Computed values

InZrMgB3 in R-3m / DFT-r2SCAN / total spin moment 0.00 μB per formula unit